Compound	Symmetry	Theory	Result
TlCeIn2Cl6	R3	r²SCAN+U shifted to the HSE06 gap	refractive index at long wavelengths 1.80; electronic permittivity 3.22; refractive index at 589 nm 1.83; birefringence at long wavelengths 0.014; birefringence at 589 nm 0.015; Abbe number 33
Ba3Zr2S7	P42/mnm	r²SCAN+rVV10 shifted to the HSE06 gap	refractive index at long wavelengths 2.62; electronic permittivity 6.85; refractive index at 589 nm 2.99; birefringence at long wavelengths 0.018; birefringence at 589 nm 0.048; onset of direct absorption at 1 per μm 1.79 eV
Ba3SnS4	Pm-3m	r²SCAN shifted to the HSE06 gap + SOC	refractive index at long wavelengths 2.74; electronic permittivity 7.52; refractive index at 589 nm 3.33; onset of direct absorption at 1 per μm 1.26 eV; theoretical onset above band gap 0.18 eV; onset of direct absorption at 10 per μm 1.93 eV
CsNaNbCl6	P-31c	r²SCAN+rVV10 shifted to the HSE06 gap	refractive index at long wavelengths 1.70; electronic permittivity 2.90; refractive index at 589 nm 1.68; birefringence at long wavelengths 0.033; birefringence at 589 nm 0.096; onset of direct absorption at 1 per μm 1.73 eV
Rb6ICl5	C2/m	r²SCAN+rVV10 shifted to the HSE06 gap	refractive index at long wavelengths 1.58; electronic permittivity 2.50; refractive index at 589 nm 1.60; birefringence at long wavelengths 0.001; birefringence at 589 nm 0.001; Abbe number 42
C12H10BiI3N2	P-1	r²SCAN+rVV10 shifted to the HSE06 gap	refractive index at long wavelengths 2.10; electronic permittivity 4.40; refractive index at 589 nm 2.26; birefringence at long wavelengths 0.252; birefringence at 589 nm 0.335; onset of direct absorption at 1 per μm 2.75 eV
Mn6O5F7	P1	r²SCAN+U shifted to the HSE06 gap	refractive index at long wavelengths 2.07; electronic permittivity 4.27; refractive index at 589 nm 2.39; birefringence at long wavelengths 0.442; birefringence at 589 nm 0.743; onset of direct absorption at 1 per μm 2.21 eV
TlBaVS4	P2_1/m	r²SCAN+rVV10 shifted to the HSE06 gap	refractive index at long wavelengths 2.51; electronic permittivity 6.29; refractive index at 589 nm 2.77; birefringence at long wavelengths 0.077; birefringence at 589 nm 0.138; onset of direct absorption at 1 per μm 2.65 eV
LiHo3Ge2O8F2	C2/c	r²SCAN shifted to the HSE06 gap	refractive index at long wavelengths 1.78; electronic permittivity 3.17; refractive index at 589 nm 1.80; birefringence at long wavelengths 0.033; birefringence at 589 nm 0.035; Abbe number 58
AgInNpS4	Imma	r²SCAN shifted to the HSE06 gap	refractive index at long wavelengths 2.54; electronic permittivity 6.44; refractive index at 589 nm 2.78; birefringence at long wavelengths 0.117; birefringence at 589 nm 0.187; onset of direct absorption at 1 per μm 2.26 eV
Zn2Ga2O5	R3m	r²SCAN shifted to the HSE06 gap	refractive index at long wavelengths 1.91; electronic permittivity 3.64; refractive index at 589 nm 1.96; birefringence at long wavelengths 0.012; birefringence at 589 nm 0.009; Abbe number 23
Rb4CeO4	P-1	r²SCAN shifted to the HSE06 gap	refractive index at long wavelengths 1.72; electronic permittivity 2.96; refractive index at 589 nm 1.77; birefringence at long wavelengths 0.022; birefringence at 589 nm 0.025; Abbe number 18
yttrium tantalate	P2_1/c	r²SCAN shifted to the HSE06 gap	refractive index at long wavelengths 2.05; electronic permittivity 4.21; refractive index at 589 nm 2.10; birefringence at long wavelengths 0.105; birefringence at 589 nm 0.110; Abbe number 32
RbPbIF2	Cmcm	r²SCAN shifted to the HSE06 gap + SOC	refractive index at long wavelengths 1.92; electronic permittivity 3.68; refractive index at 589 nm 1.99; birefringence at long wavelengths 0.048; birefringence at 589 nm 0.057; Abbe number 16
C4H3N5	P21/c	r²SCAN+rVV10 shifted to the HSE06 gap	refractive index at long wavelengths 1.84; electronic permittivity 3.38; refractive index at 589 nm 1.89; birefringence at long wavelengths 0.468; birefringence at 589 nm 0.517; Abbe number 21
CsBiMgI6	P312	r²SCAN+rVV10 shifted to the HSE06 gap	refractive index at long wavelengths 2.09; electronic permittivity 4.36; refractive index at 589 nm 2.22; birefringence at long wavelengths 0.064; birefringence at 589 nm 0.092; Abbe number 10
Li4PuO5	I4/m	r²SCAN shifted to the HSE06 gap	refractive index at long wavelengths 2.04; electronic permittivity 4.14; refractive index at 589 nm 2.10; birefringence at long wavelengths 0.163; birefringence at 589 nm 0.177; Abbe number 22
BaNi(SeO4)2	R-3	r²SCAN+U shifted to the HSE06 gap	refractive index at long wavelengths 1.81; electronic permittivity 3.26; refractive index at 589 nm 1.83; birefringence at long wavelengths 0.057; birefringence at 589 nm 0.061; Abbe number 48
Li2Ag2MgF6	C2/m	r²SCAN shifted to the HSE06 gap	refractive index at long wavelengths 1.56; electronic permittivity 2.43; refractive index at 589 nm 1.57; birefringence at long wavelengths 0.016; birefringence at 589 nm 0.018; Abbe number 52
RhI2Br	C2/m	r²SCAN+rVV10 shifted to the HSE06 gap	refractive index at long wavelengths 2.70; electronic permittivity 7.31; refractive index at 589 nm 3.20; birefringence at long wavelengths 0.319; birefringence at 589 nm 0.506; onset of direct absorption at 1 per μm 2.22 eV
KSbS2	C2/c	r²SCAN+rVV10 shifted to the HSE06 gap	refractive index at long wavelengths 2.42; electronic permittivity 5.86; refractive index at 589 nm 2.67; birefringence at long wavelengths 0.540; birefringence at 589 nm 0.746; onset of direct absorption at 1 per μm 2.39 eV
lanthanum sesquitelluride	Pnma	r²SCAN+rVV10 shifted to the HSE06 gap	refractive index at long wavelengths 3.17; electronic permittivity 10.0; refractive index at 589 nm 3.43; birefringence at long wavelengths 0.080; birefringence at 589 nm 0.113; onset of direct absorption at 1 per μm 1.26 eV
K2Ag2ThTe4	C2/m	r²SCAN+rVV10 shifted to the HSE06 gap	refractive index at long wavelengths 2.68; electronic permittivity 7.20; refractive index at 589 nm 3.13; birefringence at long wavelengths 0.129; birefringence at 589 nm 0.275; onset of direct absorption at 1 per μm 1.96 eV
C10H7N5O2	Cc	r²SCAN+rVV10 shifted to the HSE06 gap	refractive index at long wavelengths 1.89; electronic permittivity 3.58; refractive index at 589 nm 2.03; birefringence at long wavelengths 0.548; birefringence at 589 nm 0.685; onset of direct absorption at 1 per μm 2.40 eV
K2Ce2US6	C2/m	r²SCAN+rVV10 shifted to the HSE06 gap	refractive index at long wavelengths 2.01; electronic permittivity 4.05; refractive index at 589 nm 2.08; birefringence at long wavelengths 0.190; birefringence at 589 nm 0.247; Abbe number 14
Na3Ho3HfS8	R-3m	r²SCAN shifted to the HSE06 gap	refractive index at long wavelengths 2.27; electronic permittivity 5.14; refractive index at 589 nm 2.39; birefringence at long wavelengths 0.165; birefringence at 589 nm 0.212; Abbe number 13
Rb3NbTe2Se2	Fmm2	r²SCAN+rVV10 shifted to the HSE06 gap	refractive index at long wavelengths 2.26; electronic permittivity 5.10; refractive index at 589 nm 2.66; birefringence at long wavelengths 0.071; birefringence at 589 nm 0.362; onset of direct absorption at 1 per μm 2.14 eV
PuBr3F	P1	r²SCAN+rVV10 shifted to the HSE06 gap	refractive index at long wavelengths 2.10; electronic permittivity 4.40; refractive index at 589 nm 2.12; birefringence at long wavelengths 0.236; birefringence at 589 nm 0.213; onset of direct absorption at 1 per μm 1.57 eV
Cs3CeDy3Se8	R-3m	r²SCAN+rVV10 shifted to the HSE06 gap	refractive index at long wavelengths 2.28; electronic permittivity 5.18; refractive index at 589 nm 2.53; birefringence at long wavelengths 0.172; birefringence at 589 nm 0.356; onset of direct absorption at 1 per μm 2.28 eV
Sm3FeAlS7	P63	r²SCAN shifted to the HSE06 gap	refractive index at long wavelengths 2.39; electronic permittivity 5.70; refractive index at 589 nm 2.48; birefringence at long wavelengths 0.031; birefringence at 589 nm 0.049; onset of direct absorption at 1 per μm 2.90 eV
PtGeTe	Pca2_1	r²SCAN shifted to the HSE06 gap	refractive index at long wavelengths 4.90; electronic permittivity 24.0; refractive index at 589 nm 5.47; birefringence at long wavelengths 0.113; birefringence at 589 nm 0.326; onset of direct absorption at 1 per μm 0.90 eV
RbBaDyBr6	P-31c	r²SCAN+rVV10 shifted to the HSE06 gap	refractive index at long wavelengths 1.72; electronic permittivity 2.94; refractive index at 589 nm 1.75; birefringence at long wavelengths 0.023; birefringence at 589 nm 0.025; Abbe number 32